Simulation summary

compound; space group; functional; lowest optical-branch frequency at the BZ center (negative for an imaginary mode) [cm^-1]; mean coefficient of linear thermal expansion at room temperature [10⁻⁶/K]; in-plane (⊥ c) coefficient of linear thermal expansion at room temperature [10⁻⁶/K]; linear thermal expansion coefficient parallel to the c axis at room temperature [10⁻⁶/K]; average Grüneisen parameter at room temperature; heat capacity at constant pressure (300 K) [J/(mol K)]
GaAl2PSb2; P3m1; DFT-PBEsol; 41.85; 4.250; 4.455; 3.841; 0.533; 135.96